Computed values

Q: What does r2SCAN give for BaVTeO6 [P-31c, No. 163]?
A: The energy above the ground-state hull is 55 meV atom⁻¹, the cohesive energy (E_coh) is 5.12 eV atom⁻¹, the volumetric mass density is 5.10 g/cm3 and the DFT+SOC formation energy is -2.221 eV atom⁻¹.